Calculated properties

Calculations on triclinic cupric tungstate with vdW-DF2 yield a volume of the unit cell of 148.1 Å³ and a number of formula units Z of 2.
With r2SCANh, we obtain for SnAl$_{2}$ZnN$_{4}$ (space group #6) a cell volume (8 atoms) of 94.72 Å³.
Calculations on Hg$_{3}$MgTe$_{4}$ (space group #215) with r2SCAN yield a cell volume V of 280.5 Å³ and a number of formula units Z of 1.
With HSE06, we obtain for Cd3Hg3S2Se4 (space group P-3m1) a cell volume V (12 atoms) of 268.3 Å³.
With r2SCAN, we obtain for Nb$_{6}$C$_{2}$ON$_{3}$ (space group #8) a unit cell volume of 281.0 Å³, a number of formula units Z of 2 and a volume per atom of 11.71 Å³.
With r2SCAN, we obtain for CrMn$_{3}$Co$_{4}$S$_{8}$ (space group #81) a unit cell volume of 307.8 Å³ and a number of atoms in the cell of 16.
Calculations on WAgP$_{2}$Se$_{6}$ (space group #5) with r2SCAN+rVV10 yield a unit cell volume (20 atoms) of 479.3 Å³ and a volume per atom of 23.97 Å³.
With r2SCAN, we obtain for TaGaSrBaO$_{6}$ (space group #216) a conventional cell volume (40 atoms) of 508.4 Å³.
Calculations on Hg$_{3}$SeTe$_{2}$ (space group #115) with Stillinger-Weber (force field) yield a volume of the unit cell of 381.3 Å³ and a number of formula units Z of 2.
Calculations on FeH$_{2}$B$_{2}$O$_{5}$ (space group #8) with r2SCAN+U yield a cell volume of 164.2 Å³ and a number of atoms in the cell of 20.
With PBEsol, we obtain for In$_{2}$BaSe$_{2}$Te$_{2}$ (space group #66) a volume of the unit cell (28 atoms) of 949.3 Å³.
With MACE-MPA-0 (machine-learned potential), we obtain for rhombohedral germanium(II) selenide (space group #160) a cell volume (hexagonal axes) of 141.1 Å³ and a number of formula units Z of 3.
Calculations on Ga$_{6}$AgBa (space group #123) with optB88-vdW yield a unit cell volume of 173.8 Å³, a number of atoms in the cell of 8 and a volume per atom of 21.72 Å³.
With PET-OMat-S (machine-learned potential), we obtain for Al$_{2}$Pt$_{5}$Sc (space group #139) a volume of the unit cell of 245.7 Å³ and a number of formula units Z of 2.
Calculations on SnPbSc$_{2}$O$_{6}$ (space group #148) with SevenNet-l3i5 (machine-learned potential) yield a cell volume V (hexagonal axes, 30 atoms) of 437.0 Å³.
With vdW-DF-cx, we obtain for chalcopyrite silver aluminum diselenide (space group #122) a unit cell volume (Z = 4) of 389.4 Å³.
Calculations on La$_{2}$Ge$_{2}$NH (space group #160) with r2SCAN yield a volume of the conventional unit cell (hexagonal axes) of 364.7 Å³ and a number of formula units Z of 3.
Calculations on Al$_{4}$Fe$_{5}$V (space group #123) with r2SCAN yield a volume of the conventional unit cell (Z = 1) of 117.1 Å³.
With HSE06, we obtain for LiAgK$_{2}$TeSe (space group #24) a unit-cell volume of 677.8 Å³ and a number of formula units Z of 4.
With r2SCAN, we obtain for ordered InGaBiAs$_{0.5}$Sb$_{0.5}$ (space group #5) a cell volume of 507.9 Å³ and a number of atoms in the cell of 16.
With SevenNet-l3i5 (machine-learned potential), we obtain for calcium difluoride (space group #225) a cell volume (Z = 4) of 167.4 Å³.
With r2SCAN+rVV10, we obtain for strontium tetrafluoroborate (space group #87) a volume of the conventional unit cell of 338.4 Å³ and a number of formula units Z of 2.
Calculations on C$_{2}$NS$_{2}$Cl$_{3}$ (space group #4) with r2SCAN+D4 yield a volume of the unit cell (16 atoms) of 343.5 Å³.
Calculations on Bi$_{2}$GaZr$_{6}$ (space group #189) with PBEsol yield a unit cell volume (Z = 1) of 199.1 Å³.
Calculations on Sn$_{2}$Ge$_{3}$Te$_{5}$ (space group #12) with PBE yield a unit cell volume of 584.3 Å³ and a number of formula units Z of 2.
With r2SCAN+rVV10, we obtain for UScSe$_{4}$ (space group #10) a volume of the unit cell (6 atoms) of 166.3 Å³ and a volume per atom of 27.71 Å³.
With r2SCAN+U, we obtain for Ba$_{4}$Fe$_{3}$CrS$_{8}$O$_{32}$ (space group #2) a unit-cell volume (48 atoms) of 659.0 Å³.
Calculations on Sn3Si5 (space group P-43m) with r2SCAN yield a volume of the unit cell of 201.7 Å³ and a number of atoms in the cell of 8.
Calculations on Ga$_{3}$In$_{3}$P$_{2}$As$_{4}$ (space group #156) with r2SCAN yield a unit cell volume of 296.3 Å³, a number of formula units Z of 1 and a volume per atom of 24.69 Å³.
Calculations on Zn$_{2}$MgS$_{2}$Se (space group #156) with PBE yield a unit-cell volume (Z = 2) of 267.3 Å³.
Calculations on Sn$_{3}$S (space group #25) with vdW-DF-cx yield a cell volume V (Z = 1) of 107.8 Å³.
Calculations on Tl$_{5}$SmLi$_{4}$ (space group #83) with r2SCAN yield a unit cell volume (10 atoms) of 224.5 Å³ and a volume per atom of 22.45 Å³.